First-principles data

* As2KRb2 (C2/c): r2SCAN+rVV10 energy above hull 65 meV/atom, cohesive energy 2.22 eV/atom, states at Fermi level 0.64 per eV per atom, unenhanced Sommerfeld coefficient 7.55 mJ/(mol K²), density 3.29 g/cm³
* ordered ZnTe0.8Se0.2 (P3m1): r2SCAN+rVV10, harmonic, at constant volume harmonic heat capacity at 298 K by r2SCAN 48.0 J/(mol K)
* As2BaCr2 (I4/mmm): r²SCAN vibrational entropy (50 K) 24.5 J/(mol K), vibrational entropy (100 K) 69.5 J/(mol K), vibrational entropy (200 K) 138.5 J/(mol K), vibrational entropy (298 K) 184.5 J/(mol K), vibrational entropy (600 K) 269.5 J/(mol K), vibrational entropy (1000 K) 332.5 J/(mol K)
* CuPdTiZr (P4mm): r²SCAN energy above hull 49 meV/atom, cohesive energy 4.95 eV/atom, states at Fermi level 0.52 per eV per atom, unenhanced Sommerfeld coefficient 4.88 mJ/(mol K²), density 7.82 g/cm³